First-principles data

Within r2SCAN meta-GGA, Ti2Co2Pt2ZnAl [P-4m2] is found to have an unscreened Drude plasma energy of 2.90 eV, a lowest unscreened intraband plasma energy over electric-field directions of 2.75 eV, a lowest plasmon excitation energy of 15.49 eV, a total solar absorptance of an opaque surface of 50 %, a visible light transmittance of a 10 nm film of 17 % and a spectral width of the indefinite-permittivity range of 0.00 eV.
NbFeGe [P4/nmm] was studied in r2SCAN meta-GGA, where its unscreened Drude plasma energy equals 2.59 eV, its lowest unscreened intraband plasma energy over electric-field directions equals 2.38 eV, its lowest plasmon excitation energy equals 19.54 eV, its total solar absorptance of an opaque surface equals 42 %, its visible light transmittance of a 10 nm film equals 20 % and its spectral width of the indefinite-permittivity range equals 0.00 eV.